* Y2GeS (#141): r2SCAN meta-GGA unit-cell volume 375.8 Å³, number of formula units Z 4
* PbZnS2 (#160): PET-MAD-S 1.6 (machine-learned potential) volume of the conventional unit cell (hexagonal axes) 624.6 Å³, number of atoms in the cell 24, volume per atom 26.03 Å³
* tetragonal SiS2: DFT (PBEsol) unit cell volume (12 atoms) 260.1 Å³
* CrN (#187): r2SCAN meta-GGA volume of the unit cell 15.99 Å³, number of atoms in the cell 2
* Ca3MnO4 (#12): MACE-MPA-0+D3(BJ) (machine-learned potential) volume of the conventional unit cell 210.0 Å³, number of atoms in the cell 16
* Sr2TiZrO6 (P4/mcc): MACE-MPA-0 (machine-learned potential) cell volume 266.7 Å³, number of atoms in the cell 20
* La3As2Bi (P-3m1): HISS unit cell volume 190.6 Å³, number of formula units Z 1
* LiCuZnCrO4 (#10): r²SCAN+U volume of the conventional unit cell 75.36 Å³, number of atoms in the cell 8, volume per atom 9.420 Å³